(10-10)-oriented trigonal IrNaRb2Br6 surface (P-3m1, #164), film thickness 19.1 Å by DFT-HSE06 => surface energy 0.1 J/m2
(0 1 0)-oriented orthorhombic Nb3Nd2Si4 surface (Pnma, #62) by DFT-r2SCAN => surface energy 1.5 J/m2
spiroffite (Mn2Te3O8), (1 1 1)-oriented surface by r2SCAN+rVV10 => surface energy 0.5 J/m2
(0 0 1)-oriented monoclinic PtZr4Si4 surface (C2/m, #12) by DFT-r2SCAN => surface energy 1.9 J/m2
TiMoC (R3m), (11-20) surface, 7.5 Å film by r2SCAN+SOC => surface energy 3.2 J/m2
(12-31)-oriented hexagonal Hf3Se4 surface (P6_3/m, #176) by DFT-r2SCAN => surface energy 0.8 J/m2
Hf4TiN4 (I4/m), (001) surface by DFT-PBEsol => surface energy 1.7 J/m2
(2 0 1)-oriented cubic InPtTi6 surface (Pm-3, #200) by DFT-r2SCAN => surface energy 2.0 J/m2